Simulation summary

zinc blende aluminum phosphide by GGA-PBE -> unit-cell volume 167.1 Å³, number of formula units Z 4, volume per atom 20.89 Å³
CsLi2P (space group #166) by PET-OMat-S (machine-learned potential) -> unit-cell volume (hexagonal axes, 12 atoms) 311.6 Å³